Calculated properties

r2SCAN+rVV10 gives AuF in Pnma a gold 5d occupation number per atom of 9.4, a normalized first moment of the occupied Au 5d projected density of states about EF of -3.85 eV, a fluorine 2p occupation number per atom of 5.6 and a normalized first moment of the occupied F 2p projected density of states about EF of -4.66 eV.
r²SCAN gives the (111) surface of YMgNi4 in F-43m (ending in Mg over 3 Ni) a WF of 3.14 eV.
PBEsol gives AlCu6 in C2/m (lattice parameters set to CoCu6 values) a N(E) within ~0.2 eV of EF of 0.290 states/eV per atom.
HSE06 gives Na3CeSn2Se6 in C2/m a computed band-gap energy of 0.00 eV.
r²SCAN gives LaPtCu2 in R3m a density of states at the Fermi energy of 0.39 per eV per atom.
r²SCAN predicts that Pd5Zn2Sb in Fmm2 has an interband ε2 at 3 eV of 10 and an interband ε2 at 5 eV of 6.3.
r²SCAN gives La3SiN4F in Pnma (evaluated at temperature T = 600 K) a Λ_median of heat-carrying phonons of 9.8 nm, a median group speed of heat-conducting phonon modes of 2.7 km/s and a median τ of heat-carrying phonons of 3.1 ps.
HISS predicts that Pb3STe2 in P-3m1 has a cell volume per atom of 31.4 Å3/atom.